[MACE-MPA-0 (machine-learned potential)] AgRhGeS₄ in Imma, orthorhombic: volume of the conventional unit cell (28 atoms) = 539.6 Å³
[mBEEF] Rb2CaSnO4 in P2/m: volume of the conventional unit cell = 131.1 Å³, number of formula units Z = 1